Calculated properties

r²SCAN+rVV10 run on La₅As₄Te [C2/m, no. 12] finished: La 5d electron count per atom (filled states) = 1.9, La 4f electron count per atom (filled states) = 0.2, E_F-referenced center of mass of the occupied La 4f partial DOS = -2.05 eV, As 4s electron count per atom (filled states) = 1.5, E_F-referenced center of mass of the occupied As 4s partial DOS = -10.29 eV, As 4p electron count per atom (filled states) = 3.8
r2SCAN run on La₃AlVS₇ [P6₃, no. 173] finished: La 5d electron count per atom (filled states) = 1.7, La 4f electron count per atom (filled states) = 0.2, centre of gravity of the occupied La 4f states with respect to the top of the valence band = -2.50 eV, Al 3p electron count per atom (filled states) = 1.6, V 3d electron count per atom (filled states) = 3.8, centre of gravity of the occupied V 3d states with respect to the top of the valence band = -1.29 eV